Calculated properties

bismuth molybdenum oxide (BiMoO₄) (Pnc2) by r2SCAN+U => net magnetic moment μ 0.0 μB per atom
Mg₂Ir₃In intermetallic (Cmmm) by r²SCAN => principal component of the electric field gradient at the magnesium site -0.21 ×10²¹ V/m², Mg quadrupolar asymmetry parameter η_Q 0.83, magnitude of the Mg quadrupole coupling constant 1.01 MHz, position of the highest-frequency peak in the magnesium NQR spectrum 0.273 MHz, principal component of the electric field gradient at the indium site -3.35 ×10²¹ V/m², In quadrupolar asymmetry parameter η_Q 0.80
Rh2ZnAl (P4/mmm) by r²SCAN (remark: without LO-TO splitting) => highest-frequency Γ mode without LO–TO splitting 350 cm⁻¹
La₂Mg₄NiIr intermetallic (Amm2) by r²SCAN => lightness in the CIE L*a*b* color space 80, CIELAB a* (+ red, − green) -1, yellowness (b*) 2, CIELAB chroma C* 2
AgCuPS4 (I-4) by r²SCAN => average self-force constant of Ag 58 N/m, average self-force constant of Cu 84 N/m, average self-force constant of P 319 N/m, average self-force constant of S 151 N/m
CsGaSe2-mC64 (C2/c) by r2SCAN+rVV10 => B_0 28 GPa
Ba₂In₇Al intermetallic (P4̄m2) by r²SCAN => In–In nearest-neighbor distance 2.84 Å, nearest-neighbour In–Al distance 2.91 Å, nearest-neighbour Ba–In distance 3.78 Å
antiferroelectric PbZrO₃(100)/rhombohedral B₆P(101̄1) by r2SCAN+rVV10 with HSE06 band edges => valence band step from B₆P to PbZrO₃ 0.408 eV, conduction band step from B₆P to PbZrO₃ 0.739 eV